DFT results

We ran r2SCAN meta-GGA on B1 AlN and found that its unit cell volume (Z = 4) is 65.64 Å³.
When HoAl3 (Pm-3m) is calculated with DFT (PBE), the unit cell volume is 76.36 Å³, the number of formula units Z is 1 and the volume per atom is 19.09 Å³.
We ran DFT (PBEsol) on Ca2SiSe2S2 (Cc) and found that its unit-cell volume (Z = 4) is 661.9 Å³ and its volume per atom is 23.64 Å³.
When Zn3GaAlSe6 (R3) is calculated with r2SCANh, the cell volume V (hexagonal axes) is 789.0 Å³ and the number of formula units Z is 3.